DFT results

- SrPdP [P63/mmc, no. 194]: DFT (r2SCAN) energy width ΔE of the hyperbolic window 0.48 eV, avg. Im ε_inter for λ from 800 to 2500 nm 8.1
- Ba2AgIn [P4/mmm, no. 123]: DFT (r2SCAN) energy width ΔE of the hyperbolic window 0.00 eV, avg. Im ε_inter for λ from 800 to 2500 nm 26
- Ni3InSn5 [P6/mmm, no. 191]: DFT (r2SCAN) energy width ΔE of the hyperbolic window 0.00 eV, avg. Im ε_inter for λ from 800 to 2500 nm 55
- Y6SbTe2Se3 [C2/m, no. 12]: r2SCAN+rVV10 energy width ΔE of the hyperbolic window 0.33 eV, avg. Im ε_inter for λ from 800 to 2500 nm 21